formula; space group; method; result
LuBiO2; R-3m; HSE06; "unit cell volume (hexagonal axes) 211.3 Å³; number of formula units Z 3; volume per atom 17.61 Å³"
ScRh2Sn; P4/mmm, no. 123; PBEsol; "unit cell volume 64.75 Å³; number of atoms in the cell 4"